Simulation summary

According to DFT (r2SCAN), UIrGe (space group Pnma, orthorhombic) has a modulus of elasticity in shear of 54 GPa and an elastic modulus (E) of 145 GPa.
At the r2SCAN+U level, Cs2NaFeF6 (space group Fm-3m, cubic) (for T = 300 K) shows a third-order force as a percentage of the second-order force for classical thermal displacements of 28, a 4ph percentage of the scattering rate of heat-carrying modes of 15 and a coherence contribution to lattice thermal conductivity in percent of 10.
According to r2SCAN+rVV10, Y6CTe3Se2 (space group C2/m) has an occupied Te 5p band centre relative to EF of -3.98 eV, a number of 4p electrons per selenium atom in filled states of 4.6 and an occupied Se 4p band centre relative to EF of -5.07 eV.
According to DFT (r2SCAN), Y3Pd2Zn (space group P-3m1, trigonal) has a ⟨q_Bader⟩(Y) of 1.60 e, a ⟨q_Bader⟩(Pd) of -1.81 e and a ⟨q_Bader⟩(Zn) of -1.18 e.
According to DFT (r2SCAN), ZrCu3 (space group Fm-3m) has a σ_abs/V for a small spherical nanoparticle in water at λ = 400–700 nm of 19 μm²/μm³ and a σ_abs/V for a small spherical nanoparticle in water at λ = 700–1350 nm of 8.1 μm²/μm³.
According to DFT (r2SCAN), a neutral missing sulfur atom in Zn4TeSe2S (space group I-42m, tetragonal) (S-rich) has an unrelaxed E_form of 4.48 eV and a total moment difference (final − initial) of 0.0 Bohr magnetons.
At the MACE-MPA-0 (machine-learned potential) level, NbHfCN (space group I-4m2) shows a minimum optical phonon frequency ω_min at the Γ point (imaginary modes negative) of 129.7 cm^-1.
At the hybrid DFT (HSE06) level, a lithium-on-calcium substitution in CaY2S4 (space group Pnma, orthorhombic) shows a (+/-) defect level above the top of the valence band of 0.37 eV and a (+/-) defect level below the bottom of the conduction band of 2.09 eV.